DFT results

Within perturbation theory (r²SCAN), HfBa$_2$Te$_4$ (Pbam) (temperature: 900, bands: hse06, carriers: electrons, doping: 19) is found to have an electronic permittivity, as AMSET was given it of 7.8.